DFT results

We ran r²SCAN on LuAlO3 (space group P63cm) and found that its density is 7.43 g cm⁻³, its E_hull (compound itself excluded from the hull) is 62 meV/atom and its atomization energy per atom is 6.84 eV atom⁻¹. Experiment gives LuAlO3 (Pnma) a density of 8.4 g/cm³ (298 K, Ce-activated).

When K₂GaSbSe₄ (space group C2, no. 5) is calculated with r²SCAN, the density is 4.20 g cm⁻³, the E_hull (compound itself excluded from the hull) is 105 meV/atom and the atomization energy per atom is 3.03 eV atom⁻¹.

We ran r2SCAN+rVV10 on Cs₂KAs (space group P6₃/mmc, no. 194) and found that its density is 3.68 g cm⁻³, its E_hull (compound itself excluded from the hull) is -6 meV/atom and its atomization energy per atom is 1.86 eV atom⁻¹.

We ran r²SCAN on MgCd3S4 (space group Pmn21) and found that its density is 4.12 g cm⁻³, its E_hull (compound itself excluded from the hull) is 6 meV/atom and its atomization energy per atom is 3.11 eV atom⁻¹.